Simulation summary

Task: estimate the r²SCAN+U result for cobalt(II) chromate in I41md, No. 109.
Answer: reflectivity (450 nm) 26 %, reflectivity (550 nm) 19 %, reflectivity (633 nm) 17 % and reflectivity (650 nm) 19 %